With r²SCAN, we obtain for Au4Sb (Imma, #74) a ⟨q_Bader⟩(Au) of -0.15 e and a ⟨q_Bader⟩(Sb) of 0.62 e.
Calculations on Y5Te3 (P63/mcm, #193) with r2SCAN+rVV10 yield a width of the hyperbolic frequency range of 0.00 eV and an interband ε2 averaged over 800–2500 nm of 36.
Calculations on amorphous Sb34Ge29Te37 with r2SCAN+rVV10 (remark: a learned potential made the glass; this method failed its lab check; its conductivities tend to be low) yield an Allen–Feldman κ at 100 K of 0.148 W/m·K, an Allen–Feldman κ at 150 K of 0.154 W/m·K, an Allen–Feldman κ at 200 K of 0.156 W/m·K, an Allen–Feldman κ at 250 K of 0.158 W/m·K, an Allen–Feldman κ at 400 K of 0.159 W/m·K and an Allen–Feldman κ at 500 K of 0.159 W/m·K.
With DD-RSH-CAM, we obtain for the I_Se defect in GeAsSe (Pnna, #52) (remark: further charges may be stable) a (+/-) defect level above the top of the valence band of 1.80 eV and a (+/-) defect level below the bottom of the conduction band of 0.76 eV.
Calculations on the 193Ir Mössbauer effect in PdIr3Ba2Sb4 (P-4m2, #115) with r²SCAN yield an average isomer shift relative to Ir metal of -0.33 mm/s.
With r²SCAN, we obtain for Zn5Au2Sr (Immm, #71) an electric field gradient Vzz at Sr of 5.75 ×10²¹ V/m², an EFG asymmetry parameter η at the Sr site of 0.38, a Sr NQCC (absolute value) of 42.4 MHz and a max. NQR freq. (Sr) of 6.99 MHz.
Calculations on AlNi4La (P-6m2, #187) with r²SCAN yield a V/N of 14.7 Å³/atom.
With r2SCAN+rVV10, we obtain for Cd3(C4O4)2(OH)2 (C2/m, #12) a linear pressure coefficient of Eg of 42.1 meV/GPa, a calculated ∂Eg/∂(ln V) of -1.96 eV, a calculated volume deformation potential of the minimum direct band gap of -2.27 eV and a bulk modulus of 46.5 GPa.
Calculations on GaCoSr2O5 (Cmc21, #36) with r2SCAN+U yield a Ga NQCC (absolute value) of 23.2 MHz and a max. NQR freq. (Ga) of 11.7 MHz.
Calculations on the C_O defect in SnHPO4 (P21/c, #14) (4e site (0.49, 0.08, 0.77)) with r2SCAN+rVV10 with HSE06 band edges (remark: further charges may be stable) yield a (-/2-) defect level above the top of the valence band of 1.92 eV and a (-/2-) defect level below the bottom of the conduction band of 2.53 eV.
With r²SCAN, we obtain for LaBa3O4 (C2/m, #12) (-3% equibiaxial strain in (001)) a d_max from La to its first coordination shell of 2.517 Å and a strain along the (001) plane normal of 2.369 %.
Calculations on Al3Fe4Ta (P4/mmm, #123) with r²SCAN yield a Drude plasma energy ħΩ_p of 2.26 eV, a r.m.s. Fermi speed of 3.18 ×10⁵ m/s, an electrical resistivity times electron MFP of 33.1 ×10⁻¹⁶ Ω m², a smallest intraband plasma frequency of 1.90 eV, an ωp,max of 2.42 eV and a product of resistivity and electron mean free path along the most favourable axis of 30.2 ×10⁻¹⁶ Ω m².
Calculations on Ti2ON2 (P1, #1) with r2SCAN shifted to the HSE06 gap yield a refractive index at 589 nm in a direction 49° from the a axis of 3.29, a refractive index at 589 nm in a direction 44° from the a axis of 3.38 and an index of refraction at 589 nm along a principal axis tilted 39° from b of 3.41.
Calculations on Cd2MgS3 (Cmc21, #36) with r²SCAN yield a one-dimensional rms displacement of Mg atoms at 0 K of 0.060 Å, a one-dimensional rms displacement of Cd atoms at 0 K of 0.046 Å and a one-dimensional rms displacement of S atoms at 0 K of 0.054 Å.
With r²SCAN, we obtain for Ag4Mg5 (I4/mmm, #139) a V/N of 18.6 Å³/atom.
With r²SCAN, we obtain for La2Cr2B3 (P-42m) a volumetric mass density of 5.28 g/cc, a formation energy ΔEcp relative to the most competing phases of 163 meV per atom, an E_coh per atom of 4.96 eV per atom and a DOS(EF) of 0.32 per eV per atom.